DFT results

* vertical GeH/InSe heterostructure of monolayers: HSE06 with r²SCAN's spin-orbit shift theoretical energy gap of InSe 2.39 eV, theoretical energy gap of GeH 1.95 eV
* BaGa2Si2O8 [C2/c], (11-1) surface, ending in GaSi over 2 O: r²SCAN energy of filled surface states above the top of the valence band 1.42 eV, tensile surface stress τ averaged over in-plane directions -0.1 N/m
* trigonal K₂RhAgH₆ [P3̄m1]: r²SCAN 1s-projected electron count per H site in the occupied bands 1.3, H 1s-band center vs. VBM (occupied states) -2.85 eV
* cubic PtPb₂ [Fm3̄m], lattice parameters set to PtIn₂ values: r²SCAN mean nearest-neighbour distance 2.774 Å, mean distance between the lead site and the 4 closest atoms 2.774 Å
* PdCu3Ga8 [Pm-3m]: r²SCAN heat of formation -0.2 eV/atom
* Nb2S9 [P-1], at 300 K: r²SCAN+rVV10 frequency at which the normalised accumulated lattice thermal conductivity for 100 nm crystallites reaches 50% 46 cm^-1, frequency at which the normalised accumulated lattice thermal conductivity for 100 nm crystallites reaches 90% 116 cm^-1
* monoclinic C₈H₁₆N₂O₄ [P2₁]: r²SCAN+rVV10 mean Bader charge on carbon atoms 0.57 e, mean Bader charge on hydrogen atoms 0.19 e, mean Bader charge on oxygen atoms -1.26 e, mean Bader charge on nitrogen atoms -1.25 e
* tetragonal MgTa₂Ru₃ [P4/mmm]: r²SCAN elastic constant C11 394 GPa, elastic constant C12 138 GPa, elastic constant C13 93.0 GPa, elastic constant C33 311 GPa, elastic constant C44 96.7 GPa, elastic constant C66 119 GPa
* pyrite PtN₂, substitutional manganese impurity at the platinum site (Mn_Pt), 6.25% Mn substitution: mBJ net spin magnetization integrated over the cell 3 μ_B, maximum atom-resolved spin moment 2.804 μ_B
* orthorhombic Sr₂ZrO₄ [Pbam], zirconium self-interstitial (Zrᵢ): HSE06 (remark: further charges may be stable) ε(3+/2+) − E_v 3.11 eV, E_c − ε(3+/2+) 2.00 eV, ε(2+/1+) − E_v 3.91 eV, E_c − ε(2+/1+) 1.20 eV
* rhombohedral Sr₂BiBr [R3̄m]: r²SCAN+rVV10 formation energy relative to the convex hull 72 meV per atom, cohesive energy 3.57 eV/atom, crystallographic density D_x 5.21 g/cc, E_form (SOC) -1.578 eV/atom
* monoclinic ZnSb₂ [P2₁/c]: r²SCAN with spin–orbit coupling (remark: The undoped crystal's own electrons and holes change the coefficient by 10 μV/K or more up to 10¹⁸ per cm³ at 600 K and up to 10¹⁹ at 900 K, and the second set's often at heavier doping and lower temperature too. Those values hang on the gap, and on giving electrons and holes the same relaxation time. r2SCAN usually makes a gap too narrow. HSE06 gives these bands a gap of 0.80 eV) ratio of electrical conductivity to relaxation time at 300 K without doping 7.6e-05 ×10¹⁸ per Ω m s, ratio of electrical conductivity to relaxation time at 600 K without doping 0.040 ×10¹⁸ per Ω m s, ratio of electrical conductivity to relaxation time at 900 K without doping 0.41 ×10¹⁸ per Ω m s
* orthorhombic WMoS₄ [Amm2], molybdenum self-interstitial (Moᵢ): r²SCAN+rVV10 with HSE06 band edges zero-phonon line energy E_ZPL for capture of a hole by the defect with charge 0 0.95 eV, lattice relaxation energy for hole capture by the 0 charge state 0.14 eV, ⟨ħω⟩ (h⁺ capture, initial q = 0) 29 meV, lower bound on the Huang–Rhys factor S for hole capture in charge state 0 4.8, classical barrier for nonradiative hole capture in charge state 0 1.19 eV, E_em (radiative h⁺ capture, initial charge 0) 0.81 eV
* trigonal AlSiAs [P3m1]: r²SCAN B_0 80 GPa
* tetragonal Mg₆CdZnO₈ [P4/mmm], zinc vacancy (V_Zn), growth conditions giving the lowest defect formation energy: r²SCAN with HSE06 band edges (remark: further charges may be stable) defect formation energy of the -1 charge state for E_F at the valence band edge 2.87 eV, defect formation energy of the -2 charge state for E_F at the valence band edge 3.24 eV
* cubic Fe₂AlGe [Fm3̄m]: r²SCAN crystallographic density D_x 7.49 g/cc, ΔE vs. competing phases 198 meV per atom, cohesive energy 4.17 eV/atom, electronic density of states at the Fermi level N(E_F) 0.56 per eV per atom
* monoclinic Ca₃Zn₄Al₂ [C2/m]: r²SCAN average QTAIM atomic volume of Ca 14.7 Å³, average QTAIM atomic volume of Zn 26.9 Å³, average QTAIM atomic volume of Al 22.0 Å³
* tetragonal Ag₄SbSe [P4/mmm]: r²SCAN average interband contribution to Im(ε) in the 800–2500 nm range 11
* monoclinic Ag₂AuZn₂ [C2/m]: r²SCAN ρλ product along the least favorable axis 13.2 ×10⁻¹⁶ Ω m²
* monoclinic ZnAuF₆ [P2₁/c]: r²SCAN bulk-to-shear modulus ratio 1.57, v_l 3.18 km/s, S-wave velocity V_S 1.87 km/s, average elastic wave velocity v_m 2.07 km/s, θ_Debye 259 K, glass limit of κ_lat 0.68 W/mK
* triclinic Cu₂InAlOSe₃ [P1]: r²SCAN+D3(BJ)-ATM heat of formation -0.8 eV/atom
* Li2NpZr2S6 [C2/m]: r²SCAN mean atomic volume 21 Å^3/atom
* amorphous Sb19Te47Se34: r²SCAN+rVV10 (remark: a learned potential made the glass) dens. 5.484 g/cc, tensile modulus 20.386 GPa, average atomic coordination 2.400, average bond length 2.726 Å, ΔE_form -0.015 eV/atom
* tetragonal In₂S₃ [I4₁md], p-type conduction: HSE06 with spin–orbit coupling maximum S²σ/τ at 300 K 12 ×10¹⁰ W/(m K² s), maximum S²σ/τ at 600 K 23 ×10¹⁰ W/(m K² s), maximum S²σ/τ at 900 K 27 ×10¹⁰ W/(m K² s)